Within r2SCAN+D3(BJ), hexagonal ZnTe (space group P6$_{3}$mc) is found to have a conventional cell volume of 112.2 Å³ and a number of atoms in the cell of 4.
ordered Hf$_{2}$Zr$_{0.5}$Ti$_{0.5}$N$_{2}$O$_{3}$ (space group Cm) was studied in GGA-PBEsol, where its conventional cell volume (32 atoms) equals 432.8 Å³.
KBr$_{3}$ (space group R-3m) was studied in GGA-PBEsol, where its cell volume (hexagonal axes) equals 554.9 Å³ and its number of atoms in the cell equals 12.
Within MACE-MPA-0+D3(BJ) (machine-learned potential), H$_{2}$O (space group C222$_{1}$) is found to have a unit cell volume (24 atoms) of 203.9 Å³.
Within r2SCAN+rVV10, BaCdO2 (space group Pnma) is found to have a conventional cell volume (Z = 4) of 266.7 Å³.
Ru3Sn7 (space group Im-3m) was studied in r²SCAN, where its unit-cell volume equals 830.0 Å³, its number of atoms in the cell equals 40 and its volume per atom equals 20.75 Å³.
Mg2GeSe4 (space group Fd-3m) was studied in r²SCAN, where its conventional cell volume equals 1291 Å³ and its number of atoms in the cell equals 56.
Within r2SCAN+D4, In2GaAlO6 (space group Cm) is found to have a cell volume of 222.1 Å³ and a number of formula units Z of 2.
Within SevenNet-l3i5 (machine-learned potential), WIr3Co2 (space group C2/m) is found to have a unit-cell volume (Z = 2) of 163.7 Å³.
Zr$_{2}$VSe$_{6}$ (space group P-31m) was studied in BEEF-vdW, where its volume of the unit cell equals 232.9 Å³ and its number of formula units Z equals 1.
InBP2 (space group P-4m2) was studied in rSCAN, where its unit cell volume equals 71.15 Å³, its number of atoms in the cell equals 4 and its volume per atom equals 17.79 Å³.
SiO$_{2}$ (space group C2) was studied in DFT-LDA, where its unit cell volume equals 396.5 Å³ and its number of formula units Z equals 8.
Mo$_{2}$WNb$_{2}$ (space group C2/m) was studied in GGA-PBE, where its volume of the unit cell (10 atoms) equals 167.1 Å³ and its volume per atom equals 16.71 Å³.
Within r²SCAN, Zr$_{3}$Sc$_{2}$N$_{4}$ (space group R-3m) is found to have a unit-cell volume (hexagonal axes, Z = 3) of 360.7 Å³.
Within WC, GaInZnS$_{3}$Te (space group P1) is found to have a conventional cell volume of 173.2 Å³, a number of formula units Z of 1 and a volume per atom of 24.74 Å³.
Within r²SCAN, InS (space group Cmcm) is found to have a conventional cell volume (Z = 4) of 179.9 Å³ and a volume per atom of 22.48 Å³.